[DFT (PBEsol)] half-Heusler TiNiSn (F-43m), at 5 GPa: direction-averaged hole mass mh (harmonic mean) = 0.906 m_0
[r2SCAN meta-GGA] c-boron nitride, under biaxial strain of +1% in the (111) plane, other dimensions fixed: direction-averaged hole mass mh (harmonic mean) = 0.503 m_0, strain energy per atom = 3.610 meV/atom, mean biaxial stress (tension positive) = 10.40 GPa
[DFT (PBEsol)] spinel trisilicon tetranitride (remark: doubtful): direction-averaged hole mass mh (harmonic mean) = 0.759 m_0
[DFT-LDA] MgZrO3 (I4/mcm) (remark: doubtful): direction-averaged hole mass mh (harmonic mean) = 0.833 m_0
[PBE+D3(BJ)] SnHfS4 (P3m1), in the unit cell of SnPtS4: direction-averaged hole mass mh (harmonic mean) = 0.531 m_0
[r2SCAN+rVV10] α-rhombohedral elemental boron, under biaxial strain of -3% in the (0001) plane, other dimensions fixed: direction-averaged hole mass mh (harmonic mean) = 0.239 m_0, strain energy per atom = 26.00 meV/atom, mean biaxial stress (tension positive) = -20.36 GPa; vs lab value: unstrained B (β-rhombohedral, R-3m): hole mass = 1.8 m_e
[GFN1-xTB (tight binding)] SnSi7C8 (Cm), -1.5% uniaxial strain parallel to [001]: direction-averaged hole mass mh (harmonic mean) = 1.203 m_0
[DFT (PBEsol)] tetragonal barium dioxide, under 7.5 GPa pressure: direction-averaged hole mass mh (harmonic mean) = 2.552 m_0
[PBEsol+D3(BJ)] perovskite potassium magnesium trifluoride, under 9 GPa pressure (remark: doubtful): direction-averaged hole mass mh (harmonic mean) = 2.186 m_0
[DFT (PBE)] ZnHgS2 (P3m1): direction-averaged hole mass mh (harmonic mean) = 0.229 m_0
[DFT (PBE)] zinc-blende indium(III) phosphide, under 4 GPa pressure: direction-averaged hole mass mh (harmonic mean) = 0.140 m_0; vs lab value: InP (F-43m) at ambient pressure: hole mass = 0.4 m_e (298 K)
[DFT (PBEsol)] zinc-blende ZnO, uniaxially strained by +2.4% along [110], zero transverse strain: direction-averaged hole mass mh (harmonic mean) = 0.328 m_0, strain energy per atom = 3.480 meV/atom, axial stress under uniaxial loading (tensile positive) = 5.135 GPa; vs lab value: unstrained ZnO (wurtzite, P63mc): hole mass = 0.59 m_e
[DFT (PBEsol)] sodium azide (R-3m), uniaxially strained by +3% along [11-20], zero transverse strain: direction-averaged hole mass mh (harmonic mean) = 2.305 m_0, strain energy per atom = 1.053 meV/atom, axial stress under uniaxial loading (tensile positive) = 0.978 GPa
[r2SCAN meta-GGA] BaHI (P4/nmm): direction-averaged hole mass mh (harmonic mean) = 0.728 m_0
[DFT-LDA] wurtzite aluminium nitride (P63mc), (0001) in-plane biaxial strain of -2%: direction-averaged hole mass mh (harmonic mean) = 0.873 m_0
[mBJ] aluminium antimonide (F-43m), sheared by +5.4% between the [001] and [110] axes: direction-averaged hole mass mh (harmonic mean) = 0.236 m_0; vs lab value: unstrained AlSb (zincblende, F-43m): hole mass = 0.4 m_e (300 K)
[DFT-LDA] Al2PSb (P-4m2), -0.75% uniaxial strain parallel to [001]: direction-averaged hole mass mh (harmonic mean) = 0.238 m_0, strain energy per atom = 0.286 meV/atom, axial stress under uniaxial loading (tensile positive) = -0.499 GPa
[DFT (PBEsol)] spinel dilithium molybdate (remark: doubtful): direction-averaged hole mass mh (harmonic mean) = 1.864 m_0
[DFT-LDA] AgBiOCl2 (Cmcm), 2D form, 1 layer thick: direction-averaged hole mass mh (harmonic mean) = 1.173 m_0
[LDA+U] Ca3VO4 (Pm-3m): direction-averaged hole mass mh (harmonic mean) = 2.940 m_0, highest spin moment of any atom = 2.720 Bohr magnetons
[DFT (PBEsol)] Na2Hf3Cl8 (R3m), (11-20) in-plane biaxial strain of +1.5% (remark: doubtful: the gap is so narrow that the bands may be inverted): direction-averaged hole mass mh (harmonic mean) = 1.594 m_0
[DFT (PBEsol)] Li8TeO3 (Pm-3m) (remark: doubtful): direction-averaged hole mass mh (harmonic mean) = 1.052 m_0
[DFT-LDA] GaAlO3 (R3m), under biaxial strain of +1% in the (0001) plane, other dimensions fixed (remark: doubtful: it relaxed to a cell whose proportions differ from the given one's by over 8%): direction-averaged hole mass mh (harmonic mean) = 0.731 m_0, strain energy per atom = 3.154 meV/atom, mean biaxial stress (tension positive) = 5.701 GPa
[PBE+D3(BJ)] zinc-blende gallium(III) phosphide: direction-averaged hole mass mh (harmonic mean) = 0.206 m_0; vs lab value: hole mass = 0.67 m_e (300 K)